Calculated properties

Ba3Pt2 intermetallic [P-3m1, trigonal]; r2SCAN meta-GGA; permittivity at 633 nm (ε1): 3.4; permittivity at 633 nm (ε2): 4.7
Ca2MnWO6 (calcium manganese tungsten oxide) [P21/c, monoclinic]; r2SCAN+U; sizes of spin moments (with spin-orbit coupling, Mn): 4.19 μB
KNbO3 (potassium niobium oxide) [P4mm, tetragonal]; DFT-LDA; lowest optical phonon at the zone centre (negative if imaginary): -87.92 cm⁻¹
Li2Mg2RuPdSn2 [P-4m2, tetragonal]; r2SCAN meta-GGA; electrons per atom (filled shells, Sn 5p): 3.5; band centre from the Fermi level (filled shells, Sn 5p): -3.13 eV